First-principles data

| Formula | Symmetry | System | Method | Remark | Result |
|---|---|---|---|---|---|
| AsPSe4 | C2/c | - | r²SCAN+rVV10 | - | field gradient Vzz (As) -6.82 ×10²¹ V/m²; field gradient's asymmetry (As) 0.78; quadrupole coupling size (As) 51.3 MHz; highest NQR line (As) 28.2 MHz; field gradient Vzz (P) -1.27 ×10²¹ V/m²; field gradient's asymmetry (P) 0.33 |
| C10H18I2O4Sn | C2/c | - | r²SCAN+rVV10 | - | formation energy -0.37 eV per atom |
| LiRh2In | Fm-3m | - | HISS | without LO-TO splitting | highest zone-center phonon 390 cm⁻¹ |
| Li9V5Si2O16 | P-1 | - | r²SCAN+U | - | field gradient Vzz (Si) 0.59 ×10²¹ V/m²; field gradient's asymmetry (Si) 0.60 |
| Pt9GaAl2 | P4/mmm | - | r2SCAN | - | resistivity times mean free path along worst axis 13.4 ×10⁻¹⁶ Ω m² |
| SrAgBi | P6_3/mmc | - | r²SCAN+rVV10 | - | calculated band gap 0.00 eV |
| Si2Ge3C | Imm2 | +0.75% shear, axes [010] and [100] | r2SCAN | - | mean distance to the nearest neighbour 2.141 Å; shortest distance from Si to its first shell of neighbours 2.354 Å; longest distance from Si to its first shell of neighbours 2.397 Å |
| Ba3AsN | Pnma | - | r²SCAN+rVV10 | - | electron effective mass 0.73 electron masses |
| KLi2SbS4 | I-42m | - | SevenNet-0 (machine-learned potential) | - | volume 24.6 Å³ per atom |
| LiErP4O12 | C2/c | temperature: 600 K | r2SCAN | - | lattice thermal conductivity within one 100 nm grain (a) 1.6 W/(m K); lattice thermal conductivity within one 100 nm grain (b) 1.6 W/(m K); lattice thermal conductivity within one 100 nm grain (c) 1.3 W/(m K) |
| Ta2ZrSi2C5 | P3m1 | - | PBEsol | - | lowest optical phonon at the zone centre (negative if imaginary) 33.44 cm⁻¹ |
| BaMg8Ag4 | I4/mmm | - | r2SCAN | - | width of hyperbolic range 0.00 eV; mean interband ε2 from 800 to 2500 nm 47 |
| Hf6NiAl2 | P-62m | - | r2SCAN | - | nearest neighbours (Hf–Ni) 2.58 Å; nearest neighbours (Hf–Al) 2.91 Å |
| Ba3LaY3O9 | R3 | - | MACE-MPA-0+D3(BJ) (machine-learned potential) | - | volume 17.9 Å³ per atom |
| SrMg2Sn2O7 | I4/mmm | - | r2SCAN | - | electrons per atom (filled shells, Sn 5s) 0.6; band centre from the valence band top (filled shells, Sn 5s) -6.98 eV; electrons per atom (filled shells, Sn 5p) 0.9; band centre from the valence band top (filled shells, Sn 5p) -4.24 eV; electrons per atom (filled shells, O 2p) 5.2; band centre from the valence band top (filled shells, O 2p) -2.44 eV |
| LiO3 | Imm2 | (1 0 0) surface plane, thickness t = 6.8 Å | HSE06 | doubtful: it includes the strain energy of another functional's geometry | surface energy 0.24 J/m² |
| Y2Pt3CuSi4 | P-4m2 | - | r2SCAN | - | colour CIELAB (L*) 71; colour CIELAB (a*) 9; colour CIELAB (b*) 4; colour CIELAB (C*) 10 |
| Ni2B on ZnO(000-1) | - | - | r2SCAN | - | interface energy 1.78 J/m² |
| Hf25.4Si9.9O53.1N11.7 glass | - | - | r2SCAN | a learned potential made the glass | static dielectric constant 15.067 |
| Na7Ta(SO4)6 | R-3 | - | r2SCAN | - | calculated least direct gap 4.25 eV; calculated band gap with spin-orbit coupling 4.11 eV |
| LuLi5F8 | I-4m2 | - | PBEsol | - | volume 9.7 Å³ per atom |
| Cs2VBr5Cl | Fmm2 | - | r²SCAN+U+rVV10 | - | volume 32.3 Å³ per atom |
| BaFeF6 | I4/mmm | - | r²SCAN+U shifted to the HSE06 gap | - | calculated onset above band gap 0.21 eV; onset of direct absorption at 10 per μm 2.14 eV; direct absorption at 589 nm 7.6 per μm; efficiency of an ideal solar cell 0.5 μm thick by direct absorption 12.7 % |
| Co2SiGe | Pm | (4,4) superlattice | LDA | - | density of states within about 0.4 eV of the Fermi level 0.629 states/eV per atom |